[PBEsol+D3] Ga8P7As in Fmm2 (remark: doubtful: it includes the strain energy of another functional's geometry): E_f = -0.38 eV/atom
[PET-OMat-S (machine-learned potential)] tetragonal NiTa7 in P4/mmm, using the TiTa7 cell parameters: softest optical mode frequency at q = 0 (negative if unstable) = 89.39 cm^-1
[HSE] orthorhombic CdSbCl in Ima2: theoretical band gap = 0.73 eV
[r2SCAN+U] orthorhombic NaFeTiO4 in Pmc21: magnetic moment = 0.00 μ_B/atom